## Li2Si6O13 (C2)
r²SCAN+rVV10 results
formation enthalpy: -2.9 eV per atom

## NaCl-type ScSe
PBEsol results
electronic DOS in a window of about ±0.2 eV centered on the Fermi energy: 0.581 states/eV per atom
average Fermi velocity: 6.827 10⁵ m/s
Hill-averaged shear modulus GH: 44.12 GPa
E_Hill: 114.0 GPa
single-crystal elastic constant C11: 222.6 GPa
single-crystal elastic constant C12: 26.11 GPa